Q: What does SCAN give for monoclinic cesium aluminum selenide (CsAlSe2) [C2/c]?
A: The conventional cell volume is 549.8 Å³ and the number of atoms in the cell is 16.

Task: estimate the r2SCAN+rVV10 result for orthorhombic LiOH·2H2O [Fdd2].
Answer: volume of the conventional unit cell 535.7 Å³, number of formula units Z 8 and volume per atom 7.440 Å³